Task: estimate the r2SCAN+U result for trigonal Mn$_{3}$B$_{7}$O$_{13}$F boracite (at a temperature of 300 K).
Answer: median MFP of heat-carrying phonons 120 nm, median phonon group velocity (heat-carrying modes) 4.3 km s⁻¹ and median τ$_{ph}$ (heat carriers) 19 ps

Q: What does r2SCAN give for SrMg2(AsO4)2 (space group P-1) (at 300 K)?
A: The median MFP of heat-carrying phonons is 27 nm, the median phonon group velocity (heat-carrying modes) is 3.0 km s⁻¹ and the median τ$_{ph}$ (heat carriers) is 8.0 ps.

Q: What does r2SCAN give for CrVO4-type TlPO$_{4}$ (at a temperature of 600 K)?
A: The median MFP of heat-carrying phonons is 4.4 nm, the median phonon group velocity (heat-carrying modes) is 2.1 km s⁻¹ and the median τ$_{ph}$ (heat carriers) is 2.3 ps.

Task: estimate the r2SCAN+rVV10 result for MgIn$_{2}$S$_{4}$ (magnesium indium sulfide) (space group I-42m, tetragonal) (at a temperature of 600 K).
Answer: median MFP of heat-carrying phonons 34 nm, median phonon group velocity (heat-carrying modes) 2.2 km s⁻¹ and median τ$_{ph}$ (heat carriers) 12 ps

Q: What does r2SCAN give for Mn$_{2}$GeSe$_{4}$ (space group Pnma, orthorhombic) (at a temperature of 600 K)?
A: The median MFP of heat-carrying phonons is 11 nm, the median phonon group velocity (heat-carrying modes) is 2.0 km s⁻¹ and the median τ$_{ph}$ (heat carriers) is 4.4 ps.

Q: What does r2SCAN+U give for CoCrF$_{6}$ (cobalt chromium fluoride) (space group P-1, triclinic) (at a temperature of 600 K)?
A: The median MFP of heat-carrying phonons is 7.8 nm, the median phonon group velocity (heat-carrying modes) is 3.4 km s⁻¹ and the median τ$_{ph}$ (heat carriers) is 2.2 ps.

Task: estimate the r2SCAN result for Hf$_{7}$TiO$_{16}$ (hafnium titanium oxide) (space group P-1, triclinic) (at a temperature of 300 K).
Answer: median MFP of heat-carrying phonons 43 nm, median phonon group velocity (heat-carrying modes) 3.0 km s⁻¹ and median τ$_{ph}$ (heat carriers) 12 ps